We ran hybrid DFT (HSE06) on La5TiIn2N2 in I4/mmm and found that its volume of the conventional unit cell is 495.1 Å³ and its number of atoms in the cell is 20.
We ran DFT (r2SCAN) on AgS3SnY in Pnma and found that its volume of the unit cell (Z = 4) is 565.2 Å³.
We ran DFT (r2SCAN) on Ge6SnSi in Pm and found that its unit cell volume is 190.7 Å³, its number of formula units Z is 1 and its volume per atom is 23.84 Å³.
When IKPtS6 in P312 is calculated with RPBE, the unit cell volume is 273.6 Å³ and the number of atoms in the cell is 9.